compound & space group & lab value & method & formation energy [eV/atom] \\
\hline
RbHClF & Cm & - & r2SCAN & -1.94 \\
ScGa2AlN4 & P-4m2 & - & PET-OMat-S (machine-learned potential) & -0.99 \\
NaOH (caustic soda) & Pbcm & NaOH (Cmcm): formation enthalpy = -425.8 kJ/mol (298 K) & r2SCAN & -1.44 \\
Sb2O3 & Pnma & Sb2O3 (senarmontite, Fd-3m): formation enthalpy = -1.493 eV/atom (298 K) & HSE06+D3 & -1.27 \\
RbLaTc2O6 & P4/mmm & - & r2SCAN & -2.29 \\
MgP$_4$ (magnesium tetraphosphide) & P2$_1$/c & - & LAK & -0.40 \\
ordered Al$_{0.5}$Ga$_{0.5}$N & P$\bar{4}$m2 & - & PBEsol & -1.04 \\
AuGaAsCl & I212121 & - & PBE & -0.32 \\